First-principles data

## Cu₃KPt₂ (space group P6/mmm)
r2SCAN meta-GGA results
cell volume: 101.8 Å³
number of formula units Z: 1

## Co₂IrNb (space group Fm3̄m)
PET-OMat-S (machine-learned potential) results
cell volume (16 atoms): 216.1 Å³

## GeSSeSn (space group R3m)
GGA-PBEsol results
remark: doubtful: it relaxed to a cell whose proportions differ from the given one's by over 8%
cell volume (hexagonal axes): 272.1 Å³
number of formula units Z: 3

## As₃Ga₅N₂ (space group R3m)
MACE-MPA-0 (machine-learned potential) results
cell volume (hexagonal axes): 558.9 Å³
number of atoms in the cell: 30
volume per atom: 18.63 Å³

## BeZn4SSe4 (space group R3m)
r2SCAN+SOC results
cell volume (hexagonal axes): 629.7 Å³
number of atoms in the cell: 30
volume per atom: 20.99 Å³

## Ag₆CdGe (space group P4/mmm)
PET-OMat-S (machine-learned potential) results
cell volume: 146.0 Å³
number of formula units Z: 1
volume per atom: 18.25 Å³

## Pb26BeS27 (space group Imm2)
r2SCAN+rVV10 results
cell volume (Z = 2): 2809 Å³

## CoTe₃ (space group Im3̄)
r2SCAN+rVV10 results
cell volume (32 atoms): 836.8 Å³

## Mg₂P₂Se₆ (space group P2)
r2SCAN+rVV10 results
cell volume: 474.4 Å³
number of formula units Z: 2
volume per atom: 23.72 Å³

## Cu2ZnSnS4 (space group I-4)
r2SCAN meta-GGA results
cell volume (Z = 2): 317.0 Å³
volume per atom: 19.81 Å³

## Be₂C₆N₆Os (space group P1)
r2SCAN+rVV10 results
cell volume: 191.1 Å³
number of formula units Z: 1

## CNTaZr (space group Pmm2)
r2SCAN meta-GGA results
cell volume: 92.54 Å³
number of atoms in the cell: 8

## CoNi₂RuSi₈ (space group P2/m)
GGA-PBE results
cell volume: 164.0 Å³
number of atoms in the cell: 12

## zinc-blende magnesium telluride
vdW-DF3-opt2 results
cell volume: 270.2 Å³
number of formula units Z: 4

## C15 CaNi₂ (space group Fd3̄m)
AM05 results
cell volume: 354.8 Å³
number of atoms in the cell: 24
volume per atom: 14.78 Å³

## MgTe₅Zn₄ (space group I4̄m2)
MS-PBEl results
cell volume: 600.6 Å³
number of formula units Z: 2

## As₃GaN₄ (space group P3m1)
GGA-PBEsol results
cell volume (Z = 1): 110.3 Å³

## CmPS₃ (space group P1̄)
HSE06+D3 results
cell volume: 463.6 Å³
number of atoms in the cell: 20

## AlGaNi₂ (space group Fm3̄m)
SOGGA results
cell volume: 186.9 Å³
number of formula units Z: 4
volume per atom: 11.68 Å³

## Cu₂Ge₂LaY (space group P3̄m1)
r2SCAN meta-GGA results
cell volume: 123.0 Å³
number of atoms in the cell: 6
volume per atom: 20.50 Å³

## IrRbS₂ (space group R3m)
PET-OMat-S (machine-learned potential) results
cell volume (hexagonal axes, 12 atoms): 259.8 Å³
volume per atom: 21.65 Å³

## Ba₃O₄Zn (space group I4̄3d)
r2SCAN meta-GGA results
cell volume (128 atoms): 2536 Å³

## HfN₅Ti₂V₂ (space group R3m)
GFN1-xTB (tight binding) results
remark: doubtful: it relaxed to a cell whose proportions differ from the given one's by over 8%
cell volume (hexagonal axes, 30 atoms): 262.5 Å³
volume per atom: 8.748 Å³

## Cd₂MgTe₆Zn₃ (space group Cm)
HSE06 hybrid DFT results
cell volume: 764.5 Å³
number of formula units Z: 2
volume per atom: 31.86 Å³

## Ba₃O₉Ru₂Zr (space group P3̄m1)
r2SCAN meta-GGA results
cell volume: 201.9 Å³
number of atoms in the cell: 15

## Ba₂SrZn₂ (space group P3̄m1)
r2SCAN+D4 results
cell volume: 188.7 Å³
number of atoms in the cell: 5

## N₄NbTi₂V (space group Cmmm)
PET-MAD-S 1.6 (machine-learned potential) results
cell volume (16 atoms): 153.4 Å³
volume per atom: 9.589 Å³

## Ag₂Th (space group P6/mmm)
r2SCAN meta-GGA results
cell volume: 68.67 Å³
number of atoms in the cell: 3

## AsCdInS (space group P3m1)
r2SCAN meta-GGA results
cell volume: 108.2 Å³
number of atoms in the cell: 4
volume per atom: 27.06 Å³

## antiperovskite BInSc₃ (space group Pm3̄m)
GGA-PBE results
cell volume: 103.2 Å³
number of atoms in the cell: 5

## rock-salt barium sulfide (space group Fm3̄m)
revTPSS results
cell volume: 263.9 Å³
number of atoms in the cell: 8

## IrBe (space group Pm-3m)
r2SCAN meta-GGA results
cell volume (2 atoms): 21.58 Å³